Sn2Ge3Se2Te3 in R3m by r2SCAN meta-GGA => cell volume V (hexagonal axes, 30 atoms) 844.3 Å³